Simulation summary

Co2NiPt (space group Pmma) | r²SCAN | nearest-neighbour Co–Co distance: 2.44 Å | NN Co–Ni separation: 2.54 Å | NN Co–Pt separation: 2.56 Å
BaCaZr2O6 (space group Imm2) | r²SCAN | NN Zr–O separation: 2.08 Å | NN Ca–O separation: 2.44 Å | NN Ba–O separation: 2.58 Å
Tl₂MnZr₂Te₆ (space group #12) | r²SCAN+rVV10 | NN Mn–Te separation: 2.90 Å | NN Zr–Te separation: 2.91 Å | NN Tl–Te separation: 3.35 Å
BiSbF₈ (space group #11) | r²SCAN+rVV10 | NN Sb–F separation: 1.86 Å | NN Bi–F separation: 2.21 Å
La₂IrIn (space group #123) | r²SCAN | NN La–Ir separation: 3.08 Å | NN La–In separation: 3.55 Å
Tl3Cu2Br2Cl5 (space group I4/mmm) | r²SCAN+U+rVV10 | NN Cu–Cl separation: 2.37 Å | NN Cu–Br separation: 2.47 Å | NN Tl–Cl separation: 3.22 Å
Ti₂NbSn (space group #40) | r²SCAN | NN Ti–Nb separation: 2.62 Å | nearest-neighbour Ti–Ti distance: 2.66 Å | NN Ti–Sn separation: 2.91 Å
YScNi2Al4 (space group Amm2) | r²SCAN | NN Ni–Al separation: 2.43 Å | NN Sc–Ni separation: 2.69 Å | NN Y–Ni separation: 2.74 Å
HgBe2In2Cl6 (space group P-1) | r²SCAN+rVV10 | NN Be–Cl separation: 1.98 Å | NN In–Cl separation: 2.85 Å | NN Hg–In separation: 3.05 Å
SrCu₂(BO₃)₂ (space group #121) | r²SCAN+U | NN B–O separation: 1.37 Å | NN Cu–O separation: 1.93 Å | NN Sr–O separation: 2.60 Å
Ti₂RhPd (space group #123) | r²SCAN | NN Ti–Pd separation: 2.73 Å | NN Ti–Rh separation: 2.73 Å
NiPdCuAl (space group #119) | r²SCAN | NN Ni–Al separation: 2.56 Å | NN Ni–Cu separation: 2.56 Å | NN Pd–Cu separation: 2.56 Å